{"compound": "monoclinic RuMn₃Ag₂", "space_group": "Pm, no. 6", "method": "DFT-PBEsol", "conventional cell volume [Å³]": 86.12, "number of formula units Z": 1}